{"compound": "LaTaGe3", "space_group": "P63/mmc", "system": "(10-11) surface, a half layer of Ge termination above Ta and, on the other side, a half layer of Ge termination above Ge", "method": "DFT-r2SCAN", "mean surface energy [J/m²]": 1.31, "mean tensile surface stress averaged over directions [N/m]": 1.4}
{"compound": "Lu2Pd2Pb", "space_group": "P4/mbm", "method": "DFT-r2SCAN", "states at the Fermi level per eV per atom of its element (Lu 5d)": 0.67, "states at the Fermi level per eV per atom of its element (Lu 4f)": 0.002, "states at the Fermi level per eV per atom of its element (Pd 4d)": 0.14, "states at the Fermi level per eV per atom of its element (Pb 6s)": 0.038, "states at the Fermi level per eV per atom of its element (Pb 6p)": 0.43}
{"compound": "Te(O1−xSx)2 (x = 0.125)", "space_group": "P41212", "system": "disordered solid solution", "method": "DFT-r2SCAN", "mean nearest neighbour distances (Te–O) [Å]": 2.01, "mean nearest neighbour distances (Te–S) [Å]": 2.49}
{"compound": "SrHgGeSe4", "space_group": "Ama2", "method": "r²SCAN+rVV10 shifted to the HSE06 gap", "refractive index at long wavelengths": 2.61, "electronic permittivity": 6.80, "refractive index at 589 nm": 2.88, "birefringence at long wavelengths": 0.297, "birefringence at 589 nm": 0.370, "onset of direct absorption at 1 per μm [eV]": 2.58}
{"compound": "K2MoF5", "space_group": "C2/c", "method": "r²SCAN+U shifted to the HSE06 gap", "onset of direct absorption at 1 per μm [eV]": 5.07, "calculated onset above band gap [eV]": 1.06, "direct absorption at 589 nm [per μm]": 0.00, "efficiency of an ideal solar cell 0.5 μm thick by direct absorption [%]": 0.0}
{"compound": "TlBiO2", "space_group": "C2/c", "method": "DFT-r2SCAN", "calculated band gap [eV]": 1.8}
{"compound": "NaSm(SeO3)(SeO4)", "space_group": "P21/c", "method": "DFT-r2SCAN", "nearest neighbours (Se–O) [Å]": 1.63, "nearest neighbours (Na–O) [Å]": 2.34, "nearest neighbours (Sm–O) [Å]": 2.40}
{"compound": "NbBeBi", "space_group": "Cmcm", "method": "r²SCAN+rVV10", "mean Bader charge (Nb) [e]": 0.52, "mean Bader charge (Be) [e]": 0.73, "mean Bader charge (Bi) [e]": -0.53}